Compound, Symmetry, System, Method, Result
cubic CaF₂ (111)/TiO₂ (110) (P4₂/mnm) interface, -, -, r2SCAN+rVV10 with HSE06 band edges, ΔE_v (film relative to the substrate) -2.18 eV; ΔE_c (film relative to the substrate) 3.93 eV
monoclinic Sr₃IrO₆, P2₁/c, -, r²SCAN, average Bader volume of Sr 16.6 Å^3; average Bader volume of Ir 10.5 Å^3; average Bader volume of O 14.4 Å^3
orthorhombic V₂CoNi₅, Pbam, -, r²SCAN, magnetic moment 0.15 μB/atom
triclinic KCuUS₄, P-1, -, r2SCAN shifted to the HSE06 gap, calculated onset–gap separation (E_onset − E_gap) 0.07 eV; optical absorption edge at 10 μm⁻¹ (direct transitions only) 1.74 eV; coefficient of direct absorption for 589 nm light 20 per μm; theoretical maximum power conversion efficiency of a 0.5 μm thick solar cell from direct absorption 29.8 %
monoclinic Pd₈AlGe₂, C2/m, -, r²SCAN, "CIE L* 79; CIELAB red-green coordinate a* 1; CIELAB b* (+ yellow, − blue) 3; CIELAB chroma C* 3"
CuAlTeS, Cc, Ho incorporated on the Cu sublattice, r2SCAN with HSE06 band edges, FWHM at 300 K of the luminescence from electron capture by a centre of charge +2 0.40 eV
monoclinic SbO(PO₄), C2/c, for T = 600 K, r²SCAN, frequency at 50% cumulative lattice thermal conductivity for 100 nm grains 91 cm^-1; frequency at 90% cumulative lattice thermal conductivity for 100 nm grains 341 cm^-1
orthorhombic Pt₇Ge₂B₂, Cmmm, -, r²SCAN, total DOS at the Fermi energy calculated with SOC 0.23 per eV per atom